Simulation summary

* rhombohedral BaIrInSn in No. 160: r²SCAN heat of formation -0.47 eV/atom
* K2NiRhF6 in I4/mmm: r2SCAN+U heat of formation -2.37 eV/atom